Ti$_2$N(110) deposited on cubic GeTe(111) was studied in r2SCAN+rVV10 with HSE06 band edges (remark: this method failed a lab check: a barrier's change between two metals on one substrate), where its electron Schottky barrier equals -0.06 eV and its hole Schottky barrier equals 0.34 eV.

FeCoGa$_2$ (#123) was studied in DFT (r2SCAN) (remark: the magnetic order is undecided), where its net magnetic moment μ equals 0.00 μ_B/atom.

KSbO3-type Bi$_3$Ir$_3$O$_{11}$ was studied in r2SCAN+DMFT at 600 K, where its minimum of the magnetic-ion character at the VBM and at the CBM (DMFT, 0 if gapless or if the gap is set by a wide band) equals 0.00 %.

Within DFT (r2SCAN), monoclinic InGaAl2O6 (C2/c) is found to have a volume of 11.6 Å^3/atom.